DFT results

1. Hf4SnSe6Te4 (space group No. 156): r2SCAN+rVV10 conventional cell volume (Z = 1) 417.4 Å³
2. Lu5Ni2Sb (space group No. 140): r²SCAN unit cell volume 715.5 Å³, number of formula units Z 4, volume per atom 22.36 Å³
3. ordered TiW0.5Mo0.5Si2 (space group No. 25): PET-OMAD-S (machine-learned potential) volume of the conventional unit cell (8 atoms) 114.9 Å³
4. copper(II) nitrate (space group No. 26): r2SCAN+U+rVV10 cell volume V 480.6 Å³, number of formula units Z 4
5. InBSb2 (space group No. 115): PBE unit cell volume 105.9 Å³, number of atoms in the cell 4
6. CuSbTe3 (space group Cmc21): HSE06 cell volume 626.5 Å³, number of atoms in the cell 20, volume per atom 31.32 Å³
7. LaCuSb (space group No. 194): r²SCAN unit-cell volume 298.3 Å³, number of atoms in the cell 12, volume per atom 24.86 Å³
8. Ni2Pt (space group P21/m): r²SCAN volume of the unit cell (6 atoms) 74.76 Å³, volume per atom 12.46 Å³
9. K6MnSe4 (space group No. 186): r2SCAN+rVV10 cell volume 706.9 Å³, number of formula units Z 2
10. Cs2Ca2BrCl5 (space group No. 139): PET-OMat-S+D3(BJ) (machine-learned potential) unit cell volume 646.2 Å³, number of formula units Z 2
11. RuOs3Si4 (space group No. 146): r²SCAN volume of the unit cell (hexagonal axes) 320.2 Å³, number of atoms in the cell 24, volume per atom 13.34 Å³
12. LaMn4S8 (space group No. 166): r²SCAN conventional cell volume (hexagonal axes) 872.8 Å³, number of atoms in the cell 39